Computed values

compound, symmetry, method, remark, magnetic moment [μB per formula unit]
Ba4Mo3O10, I4/mmm, DFT-r2SCAN, -, 0.00
GdTiGe, I4/mmm, DFT-PBE, -, 8.75
Ba4Hf3PoO12, P4/mbm, DFT-HSE06, -, 0.00
FePS3, C2/m, rVV10, not the ground state, 0.00
1T-VTe2, -, DFT (LDA), other calculations of this phase find no net moment, 0.80
Mg3CdO4, Cm, DFT-HSE06, -, 0.00
CdI2-type MnI2, -, DFT-PBE, in its own antiferromagnetic order, 0.00
TlGaO2(OH)2, Pnma, HSE06+D3, -, 0.00
ZrCo3, P-4m2, DFT-PBE, -, 2.91
ScBr3, R-3c, DFT-PBEsol, -, 0.00
ScNi5, Cmmm, HISS, -, 3.09
NdZrIr, P4/nmm, DFT-r2SCAN, 4f moments left out, 0.00
ZrRuIrGa, Pmmm, HSEsol, -, 0.00
TiCuSi, P-62m, DFT-r2SCAN, -, 0.00
LiNdSb2, P4/nmm, DFT-PBE, 4f moments left out, 0.00
Li4AgBiS4, R-3m, r2SCAN+rVV10, -, 0.00